r²SCAN+rVV10 predicts that cubic GaP(110) deposited on cubic SnTe(110) has a work of separation of 0.50 J/m², a shortest distance across of 2.54 Å and an interface dipole of 0.49 eV.
r²SCAN+rVV10 predicts that tetragonal AlInP2(112) [zincblende (110)] deposited on orthorhombic LaAsTe(001) has a work of separation of 0.72 J/m², a shortest distance across of 2.80 Å and an interface dipole of 0.62 eV.
r²SCAN+rVV10 gives cubic KBr(100) deposited on c-BN(110) a work of separation of 0.249 J/m², a shortest distance across of 3.14 Å and an interface dipole of -0.192 eV.
r²SCAN+rVV10 predicts that bcc Li(110) deposited on orthorhombic GdAlO3(100) (remark: this method failed a lab check: work of separation) has a work of separation of 1.39 J/m².